Calculated properties

Crystal	Space group	Method	Net magnetic moment [μB per formula unit]
SrNiSn2	Cmcm	r²SCAN	0.00
La3SbTe3	#198	r²SCAN+rVV10	0.00